At the DFT-PBEsol level, the magnesium zinc telluride MgZn7Te8 in Pm shows a volume of the unit cell of 457.6 Å³ and a number of atoms in the cell of 16.